Calculated properties

1. triclinic In5SnSb3Te (P1, No. 1): HSE06 κ-weighted median phonon MFP (HSE06, BTE, 300 K) 152.0 nm, Γ_4ph/Γ_total of heat-carrying modes (300 K, BTE, HSE06) 14.9 %